Simulation summary

| Formula | Symmetry | Theory | Unit cell volume (Z = 2) [Å³] | Volume per atom [Å³] |
|---|---|---|---|---|
| hexagonal BaMgOS | #186 | PBEsol+U+D4 | 173.6 | 21.70 |